{"formula": "SiTe", "sg": "Cm, No. 8", "xc": "r2SCAN+rVV10", "exfoliation energy per unit area [meV/Å²]": 15.2, "exfoliation energy E_exf [meV/atom]": 67, "single-layer ionisation potential [eV]": 4.44}
{"formula": "TaS3", "sg": "P21/m, No. 11", "xc": "r2SCAN+rVV10", "exfoliation energy per unit area [meV/Å²]": 27.5, "exfoliation energy E_exf [meV/atom]": 57, "monolayer DOS at EF [per eV per atom]": 0.24, "work function of the layer [eV]": 4.96, "out-of-plane distance between a layer's outermost nuclei [Å]": 5.73}
{"formula": "Lu2S2BrCl", "sg": "Pmm2, No. 25", "xc": "r2SCAN+rVV10", "exfoliation energy per unit area [meV/Å²]": 14.0, "exfoliation energy E_exf [meV/atom]": 48, "vacuum level difference between the two sides of the monolayer [eV]": 0.05, "out-of-plane distance between a layer's outermost nuclei [Å]": 5.88, "center-to-center distance between adjacent layers in the bulk [Å]": 7.70}
{"formula": "Na2TeI6", "sg": "R-3, No. 148", "xc": "r2SCAN+rVV10", "exfoliation energy per unit area [meV/Å²]": 11.7, "exfoliation energy E_exf [meV/atom]": 66, "single-layer ionisation potential [eV]": 6.87}
{"formula": "H2Si2O3", "sg": "R-3m", "xc": "r2SCAN+D4", "exfoliation energy per unit area [meV/Å²]": 13.3, "exfoliation energy without dispersion correction [meV/Å²]": 4.3}
{"formula": "Ac2CoSi", "sg": "R3m, No. 160", "xc": "r2SCAN+rVV10", "exfoliation energy per unit area [meV/Å²]": 61.9}
{"formula": "C2H8CaO6P2", "sg": "C2/c", "xc": "r2SCAN+rVV10", "exfoliation energy per unit area [meV/Å²]": 9.7, "exfoliation energy E_exf [meV/atom]": 10, "single-layer ionisation potential [eV]": 6.51, "electron affinity of an isolated layer [eV]": 0.43}
{"formula": "CdPb2O2At2", "sg": "C2/m, No. 12", "xc": "r2SCAN+rVV10", "exfoliation energy per unit area [meV/Å²]": 22.0, "exfoliation energy E_exf [meV/atom]": 81, "single-layer ionisation potential [eV]": 5.42}
{"formula": "1T-TaTe2", "sg": "P-3m1", "xc": "r2SCAN+D4", "exfoliation energy per unit area [meV/Å²]": 18.9}
{"formula": "Ba2AuAl", "sg": "R3m, No. 160", "xc": "r2SCAN+rVV10", "exfoliation energy per unit area [meV/Å²]": 29.3, "exfoliation energy E_exf [meV/atom]": 134, "monolayer DOS at EF [per eV per atom]": 0.20, "energy overlap between the valence and conduction bands of a single layer [eV]": 0.20, "work function of the layer [eV]": 2.40}
{"formula": "NbNF2", "sg": "P21/c, No. 14", "xc": "r2SCAN+rVV10", "exfoliation energy per unit area [meV/Å²]": 17.3}
{"formula": "LaYC", "sg": "C2/m, No. 12", "xc": "r2SCAN+rVV10", "exfoliation energy per unit area [meV/Å²]": 82.1, "exfoliation energy E_exf [meV/atom]": 325, "monolayer DOS at EF [per eV per atom]": 0.73, "work function of the layer [eV]": 3.79, "net magnetic moment of the monolayer [μB per formula unit]": 0.12}